DFT results

formula; symmetry; theory; result
CaLaGaO4; Pnma, orthorhombic; r2SCAN meta-GGA; "rms vibrational amplitude of Ga in the a direction at 298 K 0.078 angstrom; rms displacement of Ga along the b axis at 298 K 0.079 angstrom; root mean square atomic displacement (Ga, ∥ c, 298 K) 0.065 angstrom; rms vibrational amplitude of O in the a direction at 298 K 0.089 angstrom; rms displacement of O along the b axis at 298 K 0.087 angstrom; root mean square atomic displacement (O, ∥ c, 298 K) 0.083 angstrom"
SrMnAsF; P4/nmm, tetragonal; r2SCAN meta-GGA; "root mean square atomic displacement (Sr, ∥ c, 298 K) 0.095 angstrom; rms vibrational amplitude of strontium in a direction perpendicular to c at 298 K 0.090 angstrom; root mean square atomic displacement (Mn, ∥ c, 298 K) 0.099 angstrom; rms vibrational amplitude of manganese in a direction perpendicular to c at 298 K 0.086 angstrom; root mean square atomic displacement (As, ∥ c, 298 K) 0.090 angstrom; rms vibrational amplitude of arsenic in a direction perpendicular to c at 298 K 0.087 angstrom"
Pr2ZrS5; Pnma, orthorhombic; r2SCAN meta-GGA; "rms vibrational amplitude of S in the a direction at 298 K 0.091 angstrom; rms displacement of S along the b axis at 298 K 0.082 angstrom; root mean square atomic displacement (S, ∥ c, 298 K) 0.083 angstrom"
LiCu2BP2O8(OH)2; C2/c, monoclinic; r2SCAN meta-GGA; "rms vibrational amplitude of P in the a direction at 298 K 0.074 angstrom; rms displacement of P along the b axis at 298 K 0.068 angstrom; root mean square atomic displacement (P, ∥ c, 298 K) 0.067 angstrom; rms vibrational amplitude of O in the a direction at 298 K 0.099 angstrom; rms displacement of O along the b axis at 298 K 0.090 angstrom; root mean square atomic displacement (O, ∥ c, 298 K) 0.090 angstrom"
ZnBr2; I41/acd; r2SCAN+rVV10; "root mean square atomic displacement (Zn, ∥ c, 298 K) 0.152 angstrom; rms vibrational amplitude of zinc in a direction perpendicular to c at 298 K 0.157 angstrom; root mean square atomic displacement (Br, ∥ c, 298 K) 0.160 angstrom; rms vibrational amplitude of bromine in a direction perpendicular to c at 298 K 0.163 angstrom"
K3NdAs2S8; C2/c, monoclinic; r2SCAN+rVV10; "rms vibrational amplitude of K in the a direction at 298 K 0.179 angstrom; rms displacement of K along the b axis at 298 K 0.302 angstrom; root mean square atomic displacement (K, ∥ c, 298 K) 0.153 angstrom; rms vibrational amplitude of Nd in the a direction at 298 K 0.118 angstrom; rms displacement of Nd along the b axis at 298 K 0.122 angstrom; root mean square atomic displacement (Nd, ∥ c, 298 K) 0.121 angstrom"
K2PdCl4; P4/mmm, tetragonal; r2SCAN+rVV10; "root mean square atomic displacement (K, ∥ c, 298 K) 0.142 angstrom; rms vibrational amplitude of potassium in a direction perpendicular to c at 298 K 0.163 angstrom; root mean square atomic displacement (Pd, ∥ c, 298 K) 0.140 angstrom; rms vibrational amplitude of palladium in a direction perpendicular to c at 298 K 0.125 angstrom; root mean square atomic displacement (Cl, ∥ c, 298 K) 0.171 angstrom; rms vibrational amplitude of chlorine in a direction perpendicular to c at 298 K 0.138 angstrom"
Zn3CrN4; Pmn2_1, orthorhombic; r2SCAN meta-GGA; "rms vibrational amplitude of N in the a direction at 298 K 0.073 angstrom; rms displacement of N along the b axis at 298 K 0.073 angstrom; root mean square atomic displacement (N, ∥ c, 298 K) 0.072 angstrom"
Mn2GaCr3Se8; R-3m, rhombohedral; r2SCAN meta-GGA; "root mean square atomic displacement (Mn, ∥ c, 298 K) 0.098 angstrom; rms vibrational amplitude of manganese in a direction perpendicular to c at 298 K 0.097 angstrom; root mean square atomic displacement (Ga, ∥ c, 298 K) 0.092 angstrom; rms vibrational amplitude of gallium in a direction perpendicular to c at 298 K 0.111 angstrom; root mean square atomic displacement (Cr, ∥ c, 298 K) 0.084 angstrom; rms vibrational amplitude of chromium in a direction perpendicular to c at 298 K 0.083 angstrom"
DyPt3B; P4mm, tetragonal; r2SCAN meta-GGA; "root mean square atomic displacement (Dy, ∥ c, 298 K) 0.107 angstrom; rms vibrational amplitude of dysprosium in a direction perpendicular to c at 298 K 0.077 angstrom; root mean square atomic displacement (Pt, ∥ c, 298 K) 0.078 angstrom; rms vibrational amplitude of platinum in a direction perpendicular to c at 298 K 0.068 angstrom; root mean square atomic displacement (B, ∥ c, 298 K) 0.083 angstrom; rms vibrational amplitude of boron in a direction perpendicular to c at 298 K 0.087 angstrom"
FeAlTeO6; P-31c, trigonal; r2SCAN+U; "root mean square atomic displacement (Fe, ∥ c, 298 K) 0.061 angstrom; rms vibrational amplitude of iron in a direction perpendicular to c at 298 K 0.064 angstrom; root mean square atomic displacement (Al, ∥ c, 298 K) 0.068 angstrom; rms vibrational amplitude of aluminum in a direction perpendicular to c at 298 K 0.055 angstrom; root mean square atomic displacement (Te, ∥ c, 298 K) 0.053 angstrom; rms vibrational amplitude of tellurium in a direction perpendicular to c at 298 K 0.046 angstrom"
Sr4Mn3O8Cl2; I4/mmm, tetragonal; r2SCAN+U+rVV10; "root mean square atomic displacement (Sr, ∥ c, 298 K) 0.084 angstrom; rms vibrational amplitude of strontium in a direction perpendicular to c at 298 K 0.073 angstrom; root mean square atomic displacement (Mn, ∥ c, 298 K) 0.060 angstrom; rms vibrational amplitude of manganese in a direction perpendicular to c at 298 K 0.054 angstrom; root mean square atomic displacement (O, ∥ c, 298 K) 0.095 angstrom; rms vibrational amplitude of oxygen in a direction perpendicular to c at 298 K 0.081 angstrom"
RbAgThSe3; Cmcm, orthorhombic; r2SCAN+rVV10; "rms vibrational amplitude of Th in the a direction at 298 K 0.078 angstrom; rms displacement of Th along the b axis at 298 K 0.113 angstrom; root mean square atomic displacement (Th, ∥ c, 298 K) 0.084 angstrom; rms vibrational amplitude of Se in the a direction at 298 K 0.101 angstrom; rms displacement of Se along the b axis at 298 K 0.114 angstrom; root mean square atomic displacement (Se, ∥ c, 298 K) 0.105 angstrom"
Cd2SnSiAs4; I-42m, tetragonal; r2SCAN+rVV10; "root mean square atomic displacement (Cd, ∥ c, 298 K) 0.130 angstrom; rms vibrational amplitude of cadmium in a direction perpendicular to c at 298 K 0.134 angstrom; root mean square atomic displacement (Sn, ∥ c, 298 K) 0.111 angstrom; rms vibrational amplitude of tin in a direction perpendicular to c at 298 K 0.101 angstrom; root mean square atomic displacement (Si, ∥ c, 298 K) 0.098 angstrom; rms vibrational amplitude of silicon in a direction perpendicular to c at 298 K 0.095 angstrom"
Mn3OF5; C2/m, monoclinic; r2SCAN+U; "rms vibrational amplitude of Mn in the a direction at 298 K 0.083 angstrom; rms displacement of Mn along the b axis at 298 K 0.094 angstrom; root mean square atomic displacement (Mn, ∥ c, 298 K) 0.086 angstrom; rms vibrational amplitude of O in the a direction at 298 K 0.082 angstrom; rms displacement of O along the b axis at 298 K 0.125 angstrom; root mean square atomic displacement (O, ∥ c, 298 K) 0.081 angstrom"
KLi3Fe(C2O4)3; C2/c; r2SCAN+U; "rms vibrational amplitude of Fe in the a direction at 298 K 0.127 angstrom; rms displacement of Fe along the b axis at 298 K 0.121 angstrom; root mean square atomic displacement (Fe, ∥ c, 298 K) 0.122 angstrom; rms vibrational amplitude of C in the a direction at 298 K 0.130 angstrom; rms displacement of C along the b axis at 298 K 0.131 angstrom; root mean square atomic displacement (C, ∥ c, 298 K) 0.130 angstrom"
MgMnGa4Se8; C2; r2SCAN+rVV10; "rms vibrational amplitude of Ga in the a direction at 298 K 0.112 angstrom; rms displacement of Ga along the b axis at 298 K 0.104 angstrom; root mean square atomic displacement (Ga, ∥ c, 298 K) 0.109 angstrom; rms vibrational amplitude of Se in the a direction at 298 K 0.110 angstrom; rms displacement of Se along the b axis at 298 K 0.110 angstrom; root mean square atomic displacement (Se, ∥ c, 298 K) 0.107 angstrom"
Mg2VF6; P4_2/mnm, tetragonal; r2SCAN+U; "root mean square atomic displacement (Mg, ∥ c, 298 K) 0.072 angstrom; rms vibrational amplitude of magnesium in a direction perpendicular to c at 298 K 0.081 angstrom; root mean square atomic displacement (V, ∥ c, 298 K) 0.067 angstrom; rms vibrational amplitude of vanadium in a direction perpendicular to c at 298 K 0.074 angstrom; root mean square atomic displacement (F, ∥ c, 298 K) 0.085 angstrom; rms vibrational amplitude of fluorine in a direction perpendicular to c at 298 K 0.101 angstrom"
BaB4S7; Pmn2_1, orthorhombic; r2SCAN meta-GGA; "rms vibrational amplitude of S in the a direction at 298 K 0.075 angstrom; rms displacement of S along the b axis at 298 K 0.079 angstrom; root mean square atomic displacement (S, ∥ c, 298 K) 0.076 angstrom"
Mg2Pd3O8; C2/m, monoclinic; r2SCAN meta-GGA; "rms vibrational amplitude of O in the a direction at 298 K 0.082 angstrom; rms displacement of O along the b axis at 298 K 0.072 angstrom; root mean square atomic displacement (O, ∥ c, 298 K) 0.078 angstrom"
CaMnSe2; R-3m; r2SCAN meta-GGA; "root mean square atomic displacement (Ca, ∥ c, 298 K) 0.104 angstrom; rms vibrational amplitude of calcium in a direction perpendicular to c at 298 K 0.096 angstrom; root mean square atomic displacement (Mn, ∥ c, 298 K) 0.119 angstrom; rms vibrational amplitude of manganese in a direction perpendicular to c at 298 K 0.121 angstrom; root mean square atomic displacement (Se, ∥ c, 298 K) 0.091 angstrom; rms vibrational amplitude of selenium in a direction perpendicular to c at 298 K 0.093 angstrom"
Ba2SiO4; P2_1/m, monoclinic; r2SCAN meta-GGA; "rms vibrational amplitude of O in the a direction at 298 K 0.114 angstrom; rms displacement of O along the b axis at 298 K 0.128 angstrom; root mean square atomic displacement (O, ∥ c, 298 K) 0.114 angstrom"
K2Be(C2O4)2; Pnma, orthorhombic; r2SCAN meta-GGA; "rms vibrational amplitude of K in the a direction at 298 K 0.139 angstrom; rms displacement of K along the b axis at 298 K 0.141 angstrom; root mean square atomic displacement (K, ∥ c, 298 K) 0.140 angstrom; rms vibrational amplitude of Be in the a direction at 298 K 0.128 angstrom; rms displacement of Be along the b axis at 298 K 0.126 angstrom; root mean square atomic displacement (Be, ∥ c, 298 K) 0.117 angstrom"
Ag2InGaTe4; I-42m, tetragonal; r2SCAN+rVV10; "root mean square atomic displacement (Ag, ∥ c, 298 K) 0.191 angstrom; rms vibrational amplitude of silver in a direction perpendicular to c at 298 K 0.182 angstrom; root mean square atomic displacement (In, ∥ c, 298 K) 0.143 angstrom; rms vibrational amplitude of indium in a direction perpendicular to c at 298 K 0.128 angstrom; root mean square atomic displacement (Ga, ∥ c, 298 K) 0.128 angstrom; rms vibrational amplitude of gallium in a direction perpendicular to c at 298 K 0.123 angstrom"
hexagonal FeGe; P6/mmm, hexagonal; r2SCAN meta-GGA; "root mean square atomic displacement (Fe, ∥ c, 298 K) 0.070 angstrom; rms vibrational amplitude of iron in a direction perpendicular to c at 298 K 0.067 angstrom; root mean square atomic displacement (Ge, ∥ c, 298 K) 0.080 angstrom; rms vibrational amplitude of germanium in a direction perpendicular to c at 298 K 0.082 angstrom"
Ho2Zn(SO4)2(TeO3)2; P-1, triclinic; r2SCAN meta-GGA; "rms vibrational amplitude of Te in the a direction at 298 K 0.075 angstrom; rms displacement of Te along the b axis at 298 K 0.083 angstrom; root mean square atomic displacement (Te, ∥ c, 298 K) 0.078 angstrom; rms vibrational amplitude of S in the a direction at 298 K 0.089 angstrom; rms displacement of S along the b axis at 298 K 0.078 angstrom; root mean square atomic displacement (S, ∥ c, 298 K) 0.076 angstrom"
CsEr6CI12; R-3, rhombohedral; r2SCAN+rVV10; "root mean square atomic displacement (Cs, ∥ c, 298 K) 0.201 angstrom; rms vibrational amplitude of cesium in a direction perpendicular to c at 298 K 0.197 angstrom; root mean square atomic displacement (Er, ∥ c, 298 K) 0.100 angstrom; rms vibrational amplitude of erbium in a direction perpendicular to c at 298 K 0.104 angstrom; root mean square atomic displacement (C, ∥ c, 298 K) 0.150 angstrom; rms vibrational amplitude of carbon in a direction perpendicular to c at 298 K 0.133 angstrom"
B2AsP; P-4m2, tetragonal; r2SCAN meta-GGA; "root mean square atomic displacement (B, ∥ c, 298 K) 0.062 angstrom; rms vibrational amplitude of boron in a direction perpendicular to c at 298 K 0.063 angstrom; root mean square atomic displacement (As, ∥ c, 298 K) 0.052 angstrom; rms vibrational amplitude of arsenic in a direction perpendicular to c at 298 K 0.052 angstrom; root mean square atomic displacement (P, ∥ c, 298 K) 0.054 angstrom; rms vibrational amplitude of phosphorus in a direction perpendicular to c at 298 K 0.054 angstrom"
SnRuSbO6; P4_2nm, tetragonal; r2SCAN meta-GGA; "root mean square atomic displacement (Sn, ∥ c, 298 K) 0.048 angstrom; rms vibrational amplitude of tin in a direction perpendicular to c at 298 K 0.056 angstrom; root mean square atomic displacement (Ru, ∥ c, 298 K) 0.044 angstrom; rms vibrational amplitude of ruthenium in a direction perpendicular to c at 298 K 0.050 angstrom; root mean square atomic displacement (Sb, ∥ c, 298 K) 0.046 angstrom; rms vibrational amplitude of antimony in a direction perpendicular to c at 298 K 0.052 angstrom"
KCuHfS3; Cmcm, orthorhombic; r2SCAN meta-GGA; "rms vibrational amplitude of K in the a direction at 298 K 0.123 angstrom; rms displacement of K along the b axis at 298 K 0.126 angstrom; root mean square atomic displacement (K, ∥ c, 298 K) 0.175 angstrom; rms vibrational amplitude of Cu in the a direction at 298 K 0.118 angstrom; rms displacement of Cu along the b axis at 298 K 0.119 angstrom; root mean square atomic displacement (Cu, ∥ c, 298 K) 0.098 angstrom"
YBi2O4I; P4/mmm, tetragonal; r2SCAN meta-GGA; "root mean square atomic displacement (I, ∥ c, 298 K) 0.131 angstrom; rms vibrational amplitude of iodine in a direction perpendicular to c at 298 K 0.107 angstrom"
Rb2SiS3; C2/m; r2SCAN+rVV10; "rms vibrational amplitude of S in the a direction at 298 K 0.160 angstrom; rms displacement of S along the b axis at 298 K 0.154 angstrom; root mean square atomic displacement (S, ∥ c, 298 K) 0.147 angstrom"